DFT results

Formula; Symmetry; System; Functional; Remark; Result
TbCuS2; P21/c; at 300 K; DFT (r2SCAN); -; "median MFP of heat-carrying phonons 38 nm; median phonon group velocity (heat-carrying modes) 2.5 km/s; median relaxation time of heat-carrying phonons 15 ps"
Ga1 H1 K1 P1; P3m1; T = 600 K; DFT (r2SCAN); -; "phonon thermal conductivity 2.2 W/mK; isotopically pure κph 2.2 W/mK; lattice thermal conductivity at a grain size of 100 nm 1.9 W/mK; lattice thermal diffusivity αL 1.2 mm²/s; CV 1.85 MJ/(m³ K); heat-capacity-weighted anharmonic phonon linewidth as a percentage of frequency 5.8"
amorphous SiO2/largely crystalline HfO2 with an oxide layer of 50% Ga and 50% Ti; -; -; DFT (r2SCAN); a learned potential made the glass; "ΔVth 0.102 V; increase in stack thickness 2.291 Å; formation energy per cation from the crystalline oxide 0.195 eV"
Ta3W2Mo; P2/m; -; PET-OMat-S (machine-learned potential); -; incompressibility 229 GPa
Au2 Br1 I1; P42cm; -; r²SCAN+D3(BJ); -; lowest zone-centre optic mode frequency (negative when imaginary) 19.37 cm⁻¹
Mg2Ag5Ga4; Immm; -; DFT (r2SCAN); -; "electric field gradient Vzz at Mg 0.90 ×10²¹ V/m²; asymmetry parameter of the electric field gradient at Mg 0.55; Mg quadrupolar coupling constant CQ (absolute value) 4.34 MHz; highest Mg NQR frequency 1.23 MHz; electric field gradient Vzz at Ga -7.22 ×10²¹ V/m²; asymmetry parameter of the electric field gradient at Ga 0.07"
N5 Ta1 W4; Cm; molybdenum atom occupying a tungsten lattice site (MoW) (site 1 of 2), on 1 of 12 sublattice sites; r²SCAN+SOC; -; average DOS within approximately ±0.4 eV of the Fermi level 0.463 states/eV per atom
TmWN3; C2/c; -; DFT (r2SCAN); -; "ρ_calc 8.82 g cm⁻³; formation energy ΔEcp relative to the most competing phases -104 meV/atom"
C1 Cu2; Fm-3m; -; PET-OMat-S (machine-learned potential); -; lowest zone-centre optic mode frequency (negative when imaginary) 207.6 cm⁻¹
YSc3Al4; Pmma; -; DFT (r2SCAN); -; "CIE 1976 lightness 78; a* coordinate in CIELAB color space 1; b* 1; CIELAB chroma 2"
C6H2CdN2O4; P21/c; -; r²SCAN+rVV10 shifted to the HSE06 gap; -; "principal refractive index at 589 nm (36° from a) 1.71; refractive index along the b axis at 589 nm 1.91; refractive index at 589 nm at 50° to the c axis 1.97"
tetragonal SrTiO3; I4/mcm; missing oxygen atom (VO), Wyckoff site 4a, (x, y, z) = (0, 0, 0.25), atomic chemical potentials minimizing the defect formation energy; r²SCAN with HSE06 band edges; "further charges may be stable; By its imaginary polar vibration the perfect crystal would distort at 0 K, and these numbers are for the undistorted form"; formation energy ΔEf with the Fermi level at the center of the bandgap -3.05 eV
PdSe6Br2; P-1; -; r²SCAN+rVV10; -; "F_vib including zero-point energy at 50 K 24 meV/atom; F_vib including zero-point energy at 100 K 17 meV/atom; F_vib including zero-point energy at 298 K -47 meV/atom; F_vib including zero-point energy at 600 K -207 meV/atom; F_vib including zero-point energy at 1000 K -478 meV/atom"
Ba1 Ca1 O9 P2 V1; P21/c; T = 300 K; r²SCAN+U; -; "median MFP of heat-carrying phonons 13 nm; median phonon group velocity (heat-carrying modes) 2.6 km/s; median relaxation time of heat-carrying phonons 4.7 ps"
Cu1 La1 O2; P63/mmc; conduction electrons; r²SCAN with spin–orbit coupling; -; "thermoelectric power (TEP) at 600 K with doping of 1e+18 per cubic centimetre -709 μV K⁻¹; thermoelectric power (TEP) at 600 K with doping of 1e+19 per cubic centimetre -510 μV K⁻¹; thermoelectric power (TEP) at 600 K with doping of 1e+20 per cubic centimetre -315 μV K⁻¹; thermoelectric power (TEP) at 600 K with doping of 1e+21 per cubic centimetre -136 μV K⁻¹"
O6 Sb1 Sc1 Sr2; P21/c; silicon atom occupying an antimony lattice site (SiSb); r²SCAN with HSE06 band edges; further charges may be stable; "acceptor ionization energy (0/1-) 1.42 eV; E_CBM - E(0/1-) 4.29 eV"